PBEsol run on ThSi2-type barium digermanide finished: average DOS within approximately ±0.2 eV of the Fermi level = 0.366 states/eV per atom, ρ0λ averaged over transport directions = 31.34 10⁻¹⁶ Ω m², resistivity–mean free path product in the basal plane = 27.93 10⁻¹⁶ Ω m², c-axis resistivity–mean free path product = 41.48 10⁻¹⁶ Ω m²
r2SCAN run on CuAg3Zn4 in P4/mmm (remark: metallic, and in good metals electrons carry most of the heat) finished: B/G = 3.81, longitudinal speed of sound = 4.08 km s⁻¹, shear wave velocity = 1.80 km s⁻¹, Debye velocity = 2.03 km s⁻¹, Debye temperature TD = 247 K, minimum lattice thermal conductivity = 0.71 W/m-K
r²SCAN with HSE06 band edges run on yavapaiite-type BaSn(PO4)2, Sb_Sn finished: emission bandwidth at 300 K for hole capture by a center of charge -1 = 0.83 eV
r²SCAN+U run on AgW(PO4)2 in C2/m finished: Ag 4d electron count per atom (filled states) = 9.9, barycentre of the filled part of the Ag 4d band referenced to the valence band edge Ev = -1.27 eV, W 5d electron count per atom (filled states) = 3.2, barycentre of the filled part of the W 5d band referenced to the valence band edge Ev = -5.55 eV, P 3p electron count per atom (filled states) = 1.0, barycentre of the filled part of the P 3p band referenced to the valence band edge Ev = -6.71 eV
HSE06 with spin–orbit coupling run on scheelite-type potassium tetraoxorhenate(VII), positive charge carriers (holes) (remark: The holes are so heavy that they may hop rather than move in bands, which the calculation assumes) finished: S (600 K, doping 1e+18 cm⁻³) = 867 μV K⁻¹, S (600 K, doping 1e+19 cm⁻³) = 669 μV K⁻¹, S (600 K, doping 1e+20 cm⁻³) = 471 μV K⁻¹, S (600 K, doping 1e+21 cm⁻³) = 275 μV K⁻¹
r²SCAN+rVV10 run on Mo3Si(110) [Pm-3n]/Na2Se(110) [Fm-3m] interface finished: minimum interfacial distance = 2.63 Å, interface dipole = 1.49 eV
r²SCAN+rVV10 run on Pm-3m NbIr3(110) on P21/m Ta2Se3(10-1) finished: work of separation (WoS) = 2.00 J m-2, minimum interfacial distance = 2.35 Å, work function of NbIr3 minus that of Ta2Se3 = -0.00293 eV
r2SCAN run on Rb2PtF4 in P4/mmm finished: electric field gradient Vzz at Rb = 2.18 ×10²¹ V/m², ηQ(Rb) = 0.13, abs(CQ) for Rb = 7.04 MHz, highest zero-field quadrupole resonance frequency of the Rb nuclei = 3.53 MHz, electric field gradient Vzz at F = 16.2 ×10²¹ V/m², ηQ(F) = 0.01
r2SCAN run on ThCo2Ge2 in I4/mmm finished: Ge 4s electron count per atom (filled states) = 1.3, DOS-weighted average of E − EF over occupied Ge 4s states = -9.21 eV, Ge 4p electron count per atom (filled states) = 2.9, DOS-weighted average of E − EF over occupied Ge 4p states = -3.39 eV
r²SCAN shifted to the HSE06 gap run on Ba3NbO6 in P1 finished: calculated energy difference ΔE (absorption onset minus band gap) = 0.04 eV, E_onset (direct absorption, α = 10/μm) = 3.12 eV, α at 589 nm (direct transitions only) = 0.00 per μm, photovoltaic efficiency limit of a 0.5 μm film from direct optical transitions = 13.5 %
r²SCAN+rVV10 run on Lu(10-10) [P63/mmc]/IrF3(01-12) [R-3c] interface (remark: this method failed a lab check: work of separation) finished: work of separation (WoS) = 7.70 J m-2
r2SCAN run on Pt6Ni5Si(0 1 0) surface in Cmmm, slab thickness = 17.3 Å finished: surface energy γ = 2.25 J m-2
r2SCAN run on Ca6AlN5 in P63/mcm finished: electron Fröhlich parameter αe = 1.25, stabilisation energy of the electron polaron = 71 meV, effective mass of the electron polaron = 0.48 mₑ, dimensionless Fröhlich hole–phonon coupling constant = 2.91, h⁺ polaron binding energy = 171 meV, polaron-renormalized hole effective mass = 3.7 mₑ
r²SCAN with spin–orbit coupling run on Mn2FeCuN in P4/mmm finished: local orbital moment on Cu for spin quantisation along the c axis = 0.015 Bohr magnetons, Cu orbital moment for magnetization along the a axis = 0.016 Bohr magnetons
r2SCAN run on La2Rh4ZnP3 in P-4m2 finished: Zn 3d electron count per atom (filled states) = 9.9, DOS-weighted average of E − EF over occupied Zn 3d states = -7.77 eV, P 3p electron count per atom (filled states) = 3.6, DOS-weighted average of E − EF over occupied P 3p states = -4.53 eV
r²SCAN+U run on Fe3MoO6 in Cm finished: formation energy = -1.72 eV atom⁻¹
HSEsol run on Hf3Ge2 in P4/mbm finished: formation energy = -0.83 eV atom⁻¹
r²SCAN+rVV10 run on Hg3Cd8TcTe12 in P1, (101) surface finished: surface energy γ = 0.44 J m-2
LDA run on Y6C2NO3 in C2/m finished: cell volume per atom = 14.1 A^3/atom
r2SCAN run on HfTiRu2 in Fm-3m, +2.4% biaxial strain in the (001) plane, other dimensions held finished: mean nearest-neighbour (NN) spacing = 2.774 Å, d_min(Hf–first shell) = 2.774 Å, first-shell Hf bond distance (max.) = 2.774 Å
r²SCAN+rVV10 run on hexagonal YGaO3 in P63cm finished: shear modulus G = 80 GPa, Young's modulus of elasticity = 210 GPa
r2SCAN run on Ni2PtCu3 in R-3m finished: magnetic moment = 0.21 μ_B/atom
r2SCAN run on HfPdRuCu in P4/mmm, m/n superlattice, m = 1, n = 1 finished: formation energy = -0.53 eV atom⁻¹
r²SCAN+rVV10 run on Mg2SiO4(100) with a Mo(110) overlayer (remark: this method failed a lab check: a work of adhesion's change between two substrates) finished: interfacial cleavage energy = 1.12 J m-2, work of adhesion (capped at twice the metal surface energy) = 1.12 J m-2, contact angle (CA) = 132 degrees